DFT results

Pd6PbSb [P4/mmm, #123] / PBEsol / unit-cell volume 129.2 Å³ / number of atoms in the cell 8 / volume per atom 16.14 Å³
delafossite LaCuO2 [R-3m, #166] / SevenNet-0 (machine-learned potential) / unit-cell volume (hexagonal axes) 219.6 Å³ / number of atoms in the cell 12